Mg30MnFeO32 (Pmmm) by r2SCAN+U => vib. entropy (50 K) 6 J/(mol K), vib. entropy (100 K) 96 J/(mol K), vib. entropy (200 K) 480 J/(mol K), vib. entropy (298 K) 896 J/(mol K), vib. entropy (600 K) 1843 J/(mol K), vib. entropy (1000 K) 2618 J/(mol K)
FeO (C2/c, no. 15) by r2SCAN+U => vib. entropy (50 K) 1.8 J/(mol K), vib. entropy (100 K) 9.6 J/(mol K), vib. entropy (200 K) 28.2 J/(mol K), vib. entropy (298 K) 43.6 J/(mol K), vib. entropy (600 K) 75.4 J/(mol K), vib. entropy (1000 K) 100.0 J/(mol K); vs lab value: FeO (cubic, Fm-3m): standard entropy 61 J/(mol K)
GeSi3O8 (P3221) by r2SCAN meta-GGA => vib. entropy (50 K) 12 J/(mol K), vib. entropy (100 K) 44 J/(mol K), vib. entropy (200 K) 115 J/(mol K), vib. entropy (298 K) 180 J/(mol K), vib. entropy (600 K) 334 J/(mol K), vib. entropy (1000 K) 470 J/(mol K)
Ca4PtO6 (R-3c) by r2SCAN meta-GGA => vib. entropy (50 K) 11 J/(mol K), vib. entropy (100 K) 51 J/(mol K), vib. entropy (200 K) 146 J/(mol K), vib. entropy (298 K) 228 J/(mol K), vib. entropy (600 K) 397 J/(mol K), vib. entropy (1000 K) 532 J/(mol K)